Computed values

At the GGA-PBEsol level, Ta3TiCo12 [Immm] (remark: another spin order may be lower) shows a total magnetic moment per formula unit of 9.02 μB.
According to r²SCAN, magnesium germanide (MgGe) [P4/mmm, #123] has a total magnetic moment per formula unit of 0.00 μB.